compound & symmetry & method & hole effective density of states (Nv) at 300 K [cm⁻³] & VB1–VB2 splitting in the spin channel of the VBM [eV] & energy offset to the valence-band maximum of the other spin channel [eV] \\
\hline
Na3PdCr2Se6 & C2/m & DFT (r2SCAN) & 5.1e+19 & 0.93 & 0.52 \\
Na3Y2CrO6 & C2/m & r²SCAN+U & 7.5e+20 & 0.00 & 0.99 \\
RbAmGeS4 & P21 & r²SCAN+rVV10 & 3.6e+20 & 0.02 & 0.60 \\
C14H14CuN4O8 & P-1 & r²SCAN+rVV10 & 4.1e+20 & 0.79 & 0.77 \\
Ba3Cr2O8 & Cc & r²SCAN+U & 2.5e+20 & 0.00 & 2.42 \\
Cs2Ce2PaS6 & C2/m & r²SCAN+rVV10 & 4.7e+20 & 0.20 & 2.34 \\
FeMoF5 & C2/c & r²SCAN+U & 8.6e+20 & 0.00 & 1.96 \\
rutile VO2 & P42/mnm & r²SCAN+U & 1.1e+20 & 0.00 & 0.85 \\
Na3Cr2SbTe6 & C2/m & r²SCAN+rVV10 & 2.8e+19 & 0.47 & 0.31 \\
K3NpPu3Te8 & R-3m & r²SCAN+rVV10 & 2e+20 & 0.00 & 0.59 \\
CsCeS2 & R-3m & r²SCAN+rVV10 & 2.4e+21 & 2.05 & 2.07 \\
C32H24Cl2Cu2N4O6 & P-1 & r²SCAN+rVV10 & 5.8e+20 & 0.03 & 0.18 \\
Ra3Gd2MoO9 & P-3m1 & DFT (r2SCAN) & 4.4e+19 & 0.00 & 0.43 \\
HoYCr2O8 & F222 & r²SCAN+U & 5.4e+20 & 0.00 & 2.09 \\
CrP4O12 & C2/c & r²SCAN+U & 1.5e+20 & 0.02 & 0.26 \\
TlCuMn2Cl8 & P-3 & r²SCAN+U+rVV10 & 1.1e+20 & 0.07 & 0.51 \\
Sr2MnF6 & P42/mnm & r²SCAN+U & 1.2e+21 & 0.00 & 2.87 \\
Co2F5 & P-1 & r²SCAN+U & 1.7e+21 & 0.00 & 0.66 \\
Li2IrF6 & P42/mnm & DFT (r2SCAN) & 5.6e+20 & 0.00 & 0.30 \\
EuZnB5O10 & P21/c & DFT (r2SCAN) & 3.4e+20 & 0.00 & 0.15 \\
W4O4(PO4)5 & Cc & r²SCAN+U & 1.1e+21 & 0.00 & 1.92 \\
BaTmCo4O7 & P1 & r²SCAN+U & 2.6e+20 & 0.06 & 0.05 \\
BiNi2SbO6 & R3 & r²SCAN+U & 5.1e+20 & 0.51 & 0.10 \\
C7H7CeN2O8 & P-1 & r²SCAN+rVV10 & 1.6e+21 & 0.02 & 2.86 \\